Sc3N2S (space group P-3m1) | r2SCAN | mean Bader basin volume (Sc) 9.4 Å³ | mean Bader basin volume (N) 14.9 Å³ | mean Bader basin volume (S) 21.7 Å³
hexagonal KSnAs(10-10) on a tetragonal Ca4As2O(101) substrate | r2SCAN+rVV10 | work of separation 0.87 J/m² | shortest distance across 2.68 Å | interface dipole 0.49 eV
Ti4MoTe4 (110) surface (space group #87) | r2SCAN | surface energy 0.31 J/m²
Na6VO5Br (space group #216) | r2SCAN | nearest neighbours (V–O) 1.72 Å | nearest neighbours (Na–O) 2.25 Å | nearest neighbours (Na–Br) 3.38 Å
NaCu2U2S6 (space group P-1) | r2SCAN | site moments (Cu) -0.06 μB | site moments (U) 1.60 μB
La3Co (space group #63) | r2SCAN | site moments (Co) -0.08 μB
IrSb2 (space group #14), hydrogen interstitial defect (H_i), in the growth limit that most favours this defect | r2SCAN with HSE06 band edges (remark: further charges may be stable) | formation energy with Fermi level at valence band top (charge +1) 1.03 eV | formation energy with Fermi level at valence band top (charge 0) 1.75 eV | formation energy with Fermi level at valence band top (charge -1) 2.30 eV
Y4Ni2SnGe4 (space group C2/m) | HSE06 | calculated band gap 0.00 eV